{"formula": "TlTmSe2", "sg": "R-3m", "xc": "r2SCAN+SOC", "a-axis Seebeck coefficient αa (undoped, T = 900 K) [μV/K]": 216, "Seebeck coefficient Sc of the undoped material at 900 K [μV/K]": 440}
{"formula": "CdIn₄As₄Se", "sg": "R3m", "xc": "r2SCAN+rVV10", "electron DOS effective mass [mₑ]": 0.021, "effective DOS Nc (T = 300 K) [cm^-3]": 7.9e+16, "energy of the next conduction band above the lowest one [eV]": 0.89, "effective mass of a hole (m*h) [mₑ]": 0.62, "mh* (DOS) [mₑ]": 1.3, "NV (300 K) [cm^-3]": 3.7e+19}